First-principles data

compound	symmetry	functional	result
olivine-type InLiO4Si	-	r2SCAN	vibrational free energy (50 K) 80 meV/atom; vibrational free energy (100 K) 79 meV/atom; vibrational free energy (200 K) 72 meV/atom; vibrational free energy (298 K) 58 meV/atom; vibrational free energy (600 K) -17 meV/atom; vibrational free energy (1000 K) -171 meV/atom
H2MnO8S2	P21/c	r2SCAN+U	vibrational free energy (50 K) 126 meV/atom; vibrational free energy (100 K) 124 meV/atom; vibrational free energy (200 K) 115 meV/atom; vibrational free energy (298 K) 100 meV/atom; vibrational free energy (600 K) 27 meV/atom; vibrational free energy (1000 K) -117 meV/atom
Br2PdSe6	P-1	r2SCAN+rVV10	vibrational free energy (50 K) 24 meV/atom; vibrational free energy (100 K) 17 meV/atom; vibrational free energy (298 K) -47 meV/atom; vibrational free energy (600 K) -207 meV/atom; vibrational free energy (1000 K) -478 meV/atom
UTiNb2O10	Fddd	r2SCAN	vibrational free energy (50 K) 68 meV/atom; vibrational free energy (100 K) 66 meV/atom; vibrational free energy (200 K) 56 meV/atom; vibrational free energy (298 K) 38 meV/atom; vibrational free energy (600 K) -53 meV/atom; vibrational free energy (1000 K) -228 meV/atom